When Li₃Ti₃Ir₃Sn₂Si [No. 44] is calculated with r2SCAN meta-GGA, the unit-cell volume (24 atoms) is 353.0 Å³.
We ran r2SCAN meta-GGA on rock-salt HfN [Fm-3m] and found that its unit-cell volume is 92.66 Å³ and its number of atoms in the cell is 8.
We ran r2SCAN meta-GGA on Y₅Se₇ [No. 12] and found that its unit-cell volume (Z = 2) is 624.6 Å³ and its volume per atom is 26.03 Å³.
When RbSrH2F [P4/mmm] is calculated with DFT-LDA, the unit-cell volume (Z = 1) is 101.1 Å³ and the volume per atom is 20.22 Å³.
We ran PW91 on AuGaPAs [No. 156] and found that its unit-cell volume (Z = 1) is 91.56 Å³.
We ran PET-OMat-S (machine-learned potential) on Fe3CoPd3 [Cm] and found that its unit-cell volume is 188.1 Å³ and its number of atoms in the cell is 14.
When Nb₃TiC₂Sn₂ [No. 156] is calculated with r²SCAN+SOC, the unit-cell volume is 125.4 Å³, the number of formula units Z is 1 and the volume per atom is 15.67 Å³.
When hafnium germanate [No. 63] is calculated with DFT (PBE), the unit-cell volume (24 atoms) is 324.0 Å³.
When ScAu₅ [No. 12] is calculated with DFT (PBEsol), the unit-cell volume (Z = 2) is 207.8 Å³.
When Ba₂Sr₃CdO₆ [No. 25] is calculated with SevenNet-l3i5 (machine-learned potential), the unit-cell volume is 221.2 Å³, the number of formula units Z is 1 and the volume per atom is 18.43 Å³.
When Ge₂ZrSiO₆ [No. 25] is calculated with r2SCAN meta-GGA, the unit-cell volume is 123.5 Å³ and the number of formula units Z is 1.
When Ti5SnN [Immm] is calculated with r2SCAN meta-GGA, the unit-cell volume is 214.8 Å³, the number of formula units Z is 2 and the volume per atom is 15.34 Å³.
When LiLu₂CuSe₄ [No. 11] is calculated with r²SCAN+D4, the unit-cell volume is 362.7 Å³, the number of atoms in the cell is 16 and the volume per atom is 22.67 Å³.
When CuCl [Fm-3m] is calculated with revPBE, the unit-cell volume (Z = 4) is 142.6 Å³ and the volume per atom is 17.82 Å³.
We ran SevenNet-l3i5 (machine-learned potential) on Sr3Y2Ag2O5Se2 [I4/mmm] and found that its unit-cell volume is 543.2 Å³, its number of formula units Z is 2 and its volume per atom is 19.40 Å³.
When carbon [No. 139] is calculated with HSE06+D3(BJ), the unit-cell volume is 27.94 Å³, the number of atoms in the cell is 4 and the volume per atom is 6.984 Å³.